Calculated properties

r2SCAN+rVV10 predicts that Sr2CaInN [P4/mmm] has a mean ε2 over 800–2500 nm (interband only, no Drude term) of 12.

r²SCAN predicts that Sr2Ni4Ga3Ge [P-4m2] has a L* value of 82, an a* (CIELAB colour) of 0.00, a colour coordinate b* of 11 and a CIE 1976 a,b chroma of 11.

r²SCAN predicts that Al₂CdSeS₃ [P1, no. 1] (at 300 K) has a median mean free path of heat carriers of 150 nm, a thermal-conductivity-weighted median phonon group velocity of 2.6 km s⁻¹ and a median τ of heat-carrying phonons of 52 ps.

r²SCAN gives Ga₃Zn₅Sr₂ [P4̄m2, no. 115] a Bader volume averaged over Sr sites of 19.1 Å³, a Bader volume averaged over Zn sites of 19.6 Å³ and a Bader volume averaged over Ga sites of 21.8 Å³.

r²SCAN gives NbMoB [Cmcm] a heat of formation of -0.6 eV per atom.

r2SCAN + SOC predicts that free holes in TaGaF₆ [Fm3̄m, no. 225] has a Seebeck coefficient S at T = 900 K and doping concentration 1e+18 cm⁻³ of 755 uV/K, a Seebeck coefficient S at T = 900 K and doping concentration 1e+19 cm⁻³ of 557 uV/K, a Seebeck coefficient S at T = 900 K and doping concentration 1e+20 cm⁻³ of 359 uV/K and a Seebeck coefficient S at T = 900 K and doping concentration 1e+21 cm⁻³ of 164 uV/K.

GGA-PBEsol predicts that InAl5PSb5 [P3m1] (on the lattice of InGa5PSb5) has an incompressibility of 59 GPa.

r²SCAN gives TiBi₂SrO₆ [R3, no. 146] a magnitude of the Ti quadrupole coupling constant of 17.7 MHz and a frequency of the uppermost Ti NQR line of 3.80 MHz.

r²SCAN predicts that SnThLi₂Se₄ [P2/m, no. 10] (-1% biaxial strain in the (001) plane) has a softest optical mode frequency at q = 0 (negative if unstable) of 30.27 cm^-1.

r²SCAN predicts that La5Au2Bi [I4/mcm] has an EFG tensor eigenvalue Vzz for Bi of -10.8 ×10²¹ V/m², an EFG asymmetry (Bi) of 0.00, a magnitude of the Bi quadrupole coupling constant of 110 MHz and a frequency of the uppermost Bi NQR line of 18.3 MHz.

r2SCAN+rVV10 predicts that C2/m Sb2AsS2(20-1) on P4mm BaTiO3(110) has an ideal work of separation (W_sep) of 0.53 J m-2, a minimum distance across the interface d_min of 2.28 Å and an interface dipole Δ of 0.55 eV.

r2SCAN+U and HSE06 gives RuCrSr₄O₈ [Cmmm, no. 65] a low-frequency dielectric constant of 16.